{"formula": "MgIr4B4", "sg": "P42/n", "xc": "r2SCAN meta-GGA", "unit-cell volume (18 atoms) [Å³]": 226.8}
{"formula": "CaAl2Ge2", "sg": "P-3m1, No. 164", "xc": "SevenNet-0 (machine-learned potential)", "unit-cell volume (5 atoms) [Å³]": 110.1, "volume per atom [Å³]": 22.02}
{"formula": "Cd3Hg4S3Se4", "sg": "R3m, No. 160", "xc": "r2SCAN meta-GGA", "unit-cell volume (hexagonal axes, Z = 3) [Å³]": 938.8}
{"formula": "W3S4Se2", "sg": "Amm2, No. 38", "xc": "rev-vdW-DF2", "unit-cell volume (Z = 2) [Å³]": 348.8}
{"formula": "NaLiPaTe3", "sg": "Cmcm, No. 63", "xc": "r²SCAN+rVV10", "unit-cell volume [Å³]": 738.7, "number of formula units Z": 4, "volume per atom [Å³]": 30.78}
{"formula": "Mg4ZnCu3", "sg": "P4/mmm, No. 123", "xc": "PET-MAD-S 1.6 (machine-learned potential)", "unit-cell volume [Å³]": 125.3, "number of formula units Z": 1, "volume per atom [Å³]": 15.66}
{"formula": "VMnFe3Al3", "sg": "P4/nmm, No. 129", "xc": "r2SCAN meta-GGA", "unit-cell volume [Å³]": 189.4, "number of formula units Z": 2, "volume per atom [Å³]": 11.84}
{"formula": "NaRh2NbO6", "sg": "P63/m", "xc": "r2SCAN meta-GGA", "unit-cell volume (60 atoms) [Å³]": 685.8}
{"formula": "NpO2Cl2", "sg": "Pnma", "xc": "r²SCAN+U", "unit-cell volume [Å³]": 429.4, "number of formula units Z": 4}
{"formula": "Ni2ZnGa", "sg": "P4/mmm, No. 123", "xc": "SevenNet-0 (machine-learned potential)", "remark": "doubtful: it relaxed to a cell whose proportions differ from the given one's by over 8%", "unit-cell volume [Å³]": 49.15, "number of formula units Z": 1, "volume per atom [Å³]": 12.29}
{"formula": "In4(P2S6)3", "sg": "P21/c", "xc": "BLYP", "remark": "it relaxed far from the starting structure", "unit-cell volume (56 atoms) [Å³]": 2588}
{"formula": "RhCuAl4", "sg": "I422", "xc": "PET-OMAD-S (machine-learned potential)", "unit-cell volume [Å³]": 178.2, "number of formula units Z": 2, "volume per atom [Å³]": 14.85}
{"formula": "ZrP12", "sg": "Fm-3m, No. 225", "xc": "DFT-LDA", "unit-cell volume (Z = 4) [Å³]": 963.8}
{"formula": "ScPd5Se", "sg": "P4/mmm, No. 123", "xc": "r2SCAN meta-GGA", "unit-cell volume [Å³]": 115.0, "number of formula units Z": 1}
{"formula": "zinc-blende ZnS", "sg": "F-43m, No. 216", "xc": "r2SCAN meta-GGA", "unit-cell volume (Z = 4) [Å³]": 156.5}
{"formula": "PdPtZn10", "sg": "C2/m", "xc": "DFT (PBEsol)", "unit-cell volume [Å³]": 329.5, "number of formula units Z": 2}
{"formula": "Zr2WN", "sg": "P63/mmc", "xc": "PET-OMAD-S (machine-learned potential)", "unit-cell volume [Å³]": 124.3, "number of atoms in the cell": 8}
{"formula": "KTmS2", "sg": "R-3m", "xc": "DFT (PBEsol)", "unit-cell volume (hexagonal axes) [Å³]": 295.4, "number of formula units Z": 3}
{"formula": "RhO2", "sg": "I4/m, No. 87", "xc": "r²SCAN+rVV10", "unit-cell volume [Å³]": 306.5, "number of atoms in the cell": 24}
{"formula": "Hg2GeSe4", "sg": "I-4, No. 82", "xc": "r2SCAN meta-GGA", "unit-cell volume (14 atoms) [Å³]": 380.8, "volume per atom [Å³]": 27.20}
{"formula": "ordered Hg0.75Zn0.25S", "sg": "I-42m, No. 121", "xc": "r2SCAN meta-GGA", "unit-cell volume [Å³]": 387.3, "number of atoms in the cell": 16}
{"formula": "PdAu12In6", "sg": "R-3, No. 148", "xc": "r²SCAN+SOC", "unit-cell volume (hexagonal axes) [Å³]": 1092, "number of formula units Z": 3, "volume per atom [Å³]": 19.16}
{"formula": "Mg2ZrS3O", "sg": "Cm", "xc": "r²SCAN+D3(BJ)", "unit-cell volume (Z = 2) [Å³]": 288.4}
{"formula": "MgPbSe2", "sg": "P-3m1, No. 164", "xc": "CAM-B3LYP", "unit-cell volume [Å³]": 101.3, "number of formula units Z": 1}
{"formula": "Co2Ni", "sg": "I4/mmm, No. 139", "xc": "PET-OMat-S (machine-learned potential)", "unit-cell volume [Å³]": 64.87, "number of atoms in the cell": 6}
{"formula": "ZrGe16Si15S48", "sg": "P1, No. 1", "xc": "r²SCAN+D4", "unit-cell volume (80 atoms) [Å³]": 1899, "volume per atom [Å³]": 23.74}
{"formula": "RbCrTe2", "sg": "R3m, No. 160", "xc": "r²SCAN+rVV10", "unit-cell volume (hexagonal axes) [Å³]": 366.5, "number of atoms in the cell": 12}
{"formula": "GeIn2S2Te2", "sg": "R3m, No. 160", "xc": "DFT-LDA", "unit-cell volume (hexagonal axes) [Å³]": 506.3, "number of atoms in the cell": 21, "volume per atom [Å³]": 24.11}
{"formula": "Ta2Nb2PN3", "sg": "C2, No. 5", "xc": "DFT (PBEsol)", "unit-cell volume (16 atoms) [Å³]": 190.9}
{"formula": "C10H2Cl2O2S2", "sg": "C2/c, No. 15", "xc": "rVV10", "unit-cell volume [Å³]": 1983, "number of formula units Z": 8}
{"formula": "TaNbO5", "sg": "P2/m, No. 10", "xc": "SevenNet-0 (machine-learned potential)", "unit-cell volume (14 atoms) [Å³]": 179.9, "volume per atom [Å³]": 12.85}
{"formula": "Hf2ZrS3", "sg": "R32, No. 155", "xc": "MACE-MPA-0 (machine-learned potential)", "unit-cell volume (hexagonal axes, 18 atoms) [Å³]": 311.6}